Simulation summary

When Cu3GeO5 (P2/m) is calculated with r2SCAN, the conventional cell volume (Z = 8) is 735.8 Å³.
When Ru2Rh2Co (Immm) is calculated with r2SCAN, the unit cell volume (10 atoms) is 131.2 Å³.
When perovskite sodium trifluoromanganate is calculated with r2SCAN, the unit-cell volume is 250.0 Å³ and the number of formula units Z is 4.
We ran r2SCAN on PbBi2Ta2O9 (Cmcm) and found that its unit-cell volume is 771.1 Å³ and its number of atoms in the cell is 56.